First-principles data

Formula & Space group & Theory & Remark & Result \\
\hline
Ca6MgIn & I4/mmm & r²SCAN & - & modulus of rigidity (G) 14.1 GPa; Young's modulus (Y) 35.0 GPa; Poisson ratio (ν) 0.25; mass density 2.18 g/cm³; B 22.9 GPa; universal anisotropy index A^U 2.3 \\
Tl$_{2}$Sc$_{2}$PaS$_{6}$ & #12 & HSE06 & - & calculated direct gap E$_{g}$^dir 1.70 eV \\
BaPdP2O7 & Pnma & r²SCAN & - & Ba 5p electron count per atom (filled states) 5.9; band center ε_5p − E$_{VBM}$ of occupied Ba states -12.11 eV; Pd 4d electron count per atom (filled states) 8.6; band center ε_4d − E$_{VBM}$ of occupied Pd states -2.59 eV; P 3p electron count per atom (filled states) 1.1; band center ε_3p − E$_{VBM}$ of occupied P states -7.08 eV \\
Sr$_{2}$Pr$_{2}$NiCrO$_{8}$ & #38 & r²SCAN+rVV10 & 4f moments left out; the magnetic order is undecided & net magnetic moment μ 0.29 μB/atom \\